Computed values

Pb6SeS5 (C2/m) by PET-OMat-S (machine-learned potential) => conventional cell volume (Z = 2) 661.5 Å³